[rev-vdW-DF2] ordered Sn₀.₅Si₀.₅C (Pmm2): unit cell volume = 59.49 Å³, number of atoms in the cell = 4
[HSE06] FeRu₃Al₄ (P4/mmm): unit cell volume (8 atoms) = 105.7 Å³